PET-MAD-S 1.6 (machine-learned potential) predicts that Nowotny–Juza ZnLiP has a volume of the conventional unit cell (12 atoms) of 186.2 Å³. HISS gives rhombohedral SrGeBr (space group No. 166) a unit cell volume (hexagonal axes) of 577.1 Å³ and a number of atoms in the cell of 18. LDA predicts that monoclinic SrBa3Li4P4 (space group No. 12) has a unit cell volume of 560.8 Å³, a number of atoms in the cell of 24 and a volume per atom of 23.37 Å³. r2SCAN+rVV10 gives monoclinic C10H21NO7 (space group No. 4) a volume of the unit cell (Z = 2) of 613.9 Å³. PBEsol gives InTe (space group I4/mcm) a unit cell volume of 488.8 Å³, a number of atoms in the cell of 16 and a volume per atom of 30.55 Å³. r2SCAN+D3(BJ) gives monoclinic SnZrS2Se2 (space group No. 8) a unit cell volume of 296.9 Å³, a number of formula units Z of 2 and a volume per atom of 24.74 Å³. MACE-MPA-0 (machine-learned potential) predicts that trigonal Y2Cu2GeSn (space group No. 156) has a unit-cell volume of 123.2 Å³ and a number of formula units Z of 1. GFN1-xTB (tight binding) gives InGa3N4 (space group Pm) a cell volume V (8 atoms) of 111.1 Å³. PBEsol gives YAlGa2N4 (space group R3m) a unit cell volume (hexagonal axes) of 248.4 Å³ and a number of formula units Z of 3. BKS (force field) predicts that monoclinic SiO2 (space group No. 5) has a unit-cell volume (Z = 8) of 423.4 Å³. r2SCAN gives cubic PdAs3 (space group No. 204) a volume of the conventional unit cell of 657.3 Å³ and a number of atoms in the cell of 32. r2SCAN+rVV10 gives Sm3Mg2N5S2 (space group P4/nmm) a volume of the conventional unit cell of 409.2 Å³ and a number of atoms in the cell of 24. r2SCAN+rVV10 predicts that monoclinic Sc2CaK2S5 (space group No. 8) has a cell volume (20 atoms) of 449.0 Å³. rSCAN gives Pd3C (space group P6322) a unit cell volume (Z = 2) of 104.7 Å³ and a volume per atom of 13.08 Å³. MACE-MPA-0 (machine-learned potential) gives rhombohedral Co3Mo (space group No. 166) a conventional cell volume (hexagonal axes) of 416.2 Å³ and a number of formula units Z of 9. rVV10 predicts that triclinic Ta2NiCl12 (space group No. 2) has a unit-cell volume (15 atoms) of 355.6 Å³ and a volume per atom of 23.71 Å³. PET-MAD-S 1.6 (machine-learned potential) predicts that B2NP (space group R3m) has a unit cell volume (hexagonal axes, Z = 3) of 106.0 Å³. MACE-MPA-0 (machine-learned potential) gives tetragonal Al2CoIr (space group No. 123) a volume of the conventional unit cell (Z = 4) of 204.6 Å³ and a volume per atom of 12.79 Å³. optB86b-vdW gives CaCu5 (space group F-43m) a unit cell volume (Z = 4) of 347.0 Å³. PET-OMat-S (machine-learned potential) gives orthorhombic V4N3 (space group No. 69) a unit-cell volume of 268.8 Å³, a number of atoms in the cell of 28 and a volume per atom of 9.602 Å³. rev-vdW-DF2 gives triclinic SnNH3ICl (space group No. 2) a cell volume of 267.3 Å³ and a number of atoms in the cell of 14. r2SCAN gives tetragonal TlSc2LaN (space group No. 123) a volume of the unit cell (Z = 1) of 105.9 Å³. r2SCAN+rVV10 predicts that tetragonal Al4FeCr3 (space group No. 123) (remark: not the ground state) has a unit cell volume of 107.7 Å³ and a number of atoms in the cell of 8. r2SCAN+rVV10 gives hexagonal In3NiPt2La3 (space group No. 189) a unit cell volume of 207.8 Å³ and a number of formula units Z of 1. WC predicts that triclinic In2TeS5 (space group No. 1) has a unit cell volume (8 atoms) of 220.0 Å³ and a volume per atom of 27.50 Å³. GFN1-xTB (tight binding) gives rhombohedral Al2In3P2As3 (space group No. 160) a unit-cell volume (hexagonal axes) of 727.7 Å³ and a number of formula units Z of 3. HSE06 predicts that tetragonal FeLuSi (space group No. 129) has a unit cell volume of 99.56 Å³ and a number of atoms in the cell of 6. r2SCAN+SOC predicts that monoclinic GaSr (space group No. 12) has a cell volume V (Z = 4) of 273.7 Å³. r2SCAN+rVV10 predicts that tetragonal BeZnS2 (space group No. 115) has a unit cell volume (4 atoms) of 66.96 Å³ and a volume per atom of 16.74 Å³. PBEsol gives rhombohedral Zr4HfC2P3 (space group No. 166) a conventional cell volume (hexagonal axes, Z = 3) of 471.5 Å³. PBEsol predicts that HgZnAs (space group F-43m) has a conventional cell volume (12 atoms) of 262.7 Å³. r2SCAN gives tetragonal Os2UY2 (space group No. 127) a cell volume (10 atoms) of 222.2 Å³ and a volume per atom of 22.22 Å³.